First-principles data

formula  symmetry  system  theory  remark  result
KSr4(BO3)3  #40  -  DFT-r2SCAN  -  static permittivity 10.2
Hf5Fe4Ru  #123  -  DFT-r2SCAN  -  volume 15.7 Å³ per atom
MoO3  #33  copper interstitial defect (Cu_i)  r2SCAN with HSE06 band edges  further charges may be stable  unpaired electrons (charge +3) 0.00; unpaired electrons (charge +2) 1; unpaired electrons (charge +1) 0.00
Ac2H2ClFI2  #160  1/1 superlattice  r2SCAN+D3(BJ)  -  mean electron mass 0.85 electron masses
SrMn(AsO4)2  #12  -  r2SCAN+U  -  Curie Weiss temperature -26 K
La2Cu4ZnAl3  #115  -  DFT-r2SCAN  -  states at the Fermi level 0.72 per eV per atom
(101) Hf5AlSn2 surface  #140  Hf-terminated, with Sn beneath  DFT-r2SCAN  -  surface energy 1.77 J/m²
RbNbH2Cl8  #2  -  r2SCAN+rVV10  -  electron density of states mass 6.4 m_e; effective density of conduction states at 300 K 4.1e+20 per cm³; distance to the next conduction band 0.02 eV; hole mass 4.8 m_e; hole density of states mass 9.0 m_e; effective density of valence states at 300 K 6.7e+20 per cm³
K4Li3Tl2Ga3F18  R-3m  (11-20) surface  DFT-r2SCAN  -  surface ionization energy 7.34 eV
brownmillerite Sr2In2O5  #46  hydrogen interstitial defect (H_i), under the most favorable growth conditions for the defect  r2SCAN with HSE06 band edges  -  formation energy with Fermi level at valence band top (charge +1) -0.85 eV; formation energy with Fermi level at valence band top (charge -1) 3.49 eV
Hf2MoAl3  #166  -  DFT-r2SCAN  -  phonon-limited resistivity at 300 K along the best direction in r2SCAN 22.63 μΩ cm; ratio of the highest to the lowest resistivity by direction in r2SCAN 2.16; phonon-limited resistivity at 77 K by Ziman's formula in r2SCAN 5.71 μΩ cm; rise of the phonon-limited resistivity with temperature at 300 K in r2SCAN 0.362 % per K; Drude lifetime of the electrons at 300 K in r2SCAN 9.3 fs; plasma energy in r2SCAN 3.86 eV
Mg2BN2Br  #15  -  DFT-r2SCAN  -  rms displacement along one axis at 298 K (Mg) 0.103 Å; rms displacement along one axis at 298 K (B) 0.088 Å; rms displacement along one axis at 298 K (N) 0.088 Å; rms displacement along one axis at 298 K (Br) 0.120 Å
ZnB4N4  #164  -  DFT-r2SCAN  -  volume 10.5 Å³ per atom
Ni2Rh6Pt  #12  -  DFT-r2SCAN  -  states at the Fermi level per eV per atom of its element (Ni 3d) 1.20; states at the Fermi level per eV per atom of its element (Rh 4d) 1.29; states at the Fermi level per eV per atom of its element (Pt 5d) 0.84
BaPd4SnAs2  #123  -  DFT-r2SCAN  -  colour CIELAB (L*) 75; colour CIELAB (a*) 7; colour CIELAB (b*) 9; colour CIELAB (C*) 11
CrI2Cl  #12  -  r2SCAN+U+rVV10  -  other spins edge below the valence band top 0.13 eV; other spins edge above the conduction band bottom 1.47 eV